Crystal; Symmetry; Case; Theory; Remark; Result
orthorhombic Pd4W3V5; No. 44; -; AM05; doubtful: it includes the strain energy of another functional's geometry; enthalpy of formation -0.1 eV/atom
tetragonal Si3C4; No. 136; -; HSE06; -; enthalpy of formation 0.1 eV/atom
Cs2AmNb2O7; Cmcm; -; r²SCAN; -; theoretical Eg^SOC 0.00 eV
monoclinic Sc(C2H3O3N2)(OH)F; No. 9; -; HSE06; -; "ε∞ 2.53; minimum optical phonon frequency at q = 0 45 1/cm; highest phonon frequency at Γ with the non-analytical term correction 3664 1/cm"
monoclinic CuLaH4; No. 11; -; r²SCAN; -; DOS(EF) 0.045 per eV per atom
scheelite-type rubidium periodate; -; F on the O site; r²SCAN with HSE06 band edges; -; "zero-phonon transition energy for hole capture by the q = 0 defect 2.53 eV; classical barrier ΔEb for non-radiative hole capture in the 0 charge state 0.12 eV"
monoclinic TiNa2RbCsTe4; No. 3; -; r²SCAN+D3(BJ)-ATM; -; enthalpy of formation -1.1 eV/atom
hexagonal AlZnTi4O2; No. 187; -; r²SCAN; -; "stiffness matrix element C11 277 GPa; stiffness matrix element C12 85.0 GPa; stiffness matrix element C13 114 GPa; stiffness matrix element C33 270 GPa; stiffness matrix element C44 114 GPa"
tetragonal CuY2Ca; No. 123; -; SevenNet-0 (machine-learned potential); -; softest optical mode frequency at q = 0 (negative if unstable) 56.33 1/cm
trigonal In3Cu8Zr; No. 156; -; r²SCAN; -; "⟨V_Bader⟩(Zr) 14.4 Å^3; ⟨V_Bader⟩(Cu) 13.4 Å^3; ⟨V_Bader⟩(In) 18.1 Å^3"
2H-tungsten disulfide; No. 194; Mo–vacancy complex (Mo_W–V_W); HSE06; "Mo_W–v_W(-3) may not be converged; shallow levels aren't counted"; min. stable charge state -3 e
tetragonal Ag4Y; No. 87; -; r²SCAN; -; "stiffness matrix element C11 120 GPa; stiffness matrix element C12 74.1 GPa; stiffness matrix element C13 80.8 GPa; stiffness matrix element C33 103 GPa; stiffness matrix element C44 42.1 GPa; stiffness matrix element C66 36.4 GPa"
tetragonal HfTi3CN3; No. 123; +4.5% [110] uniaxial strain; rVV10; -; theoretical E_gap 0.0 eV
orthorhombic Zn10LaSr; No. 47; -; r²SCAN; -; "reflectance at 450 nm 65 %; reflectance at 550 nm 64 %; reflectance at 633 nm 61 %; reflectance at 650 nm 61 %"
trigonal Sc2C (discandium carbide); No. 164; -; r²SCAN; -; ρλ along the worst axis 55.4 ×10⁻¹⁶ Ω m²
HfNiRh4Zn2; P4/mmm; -; r²SCAN; -; total magnetic moment per atom 0.3 μB/atom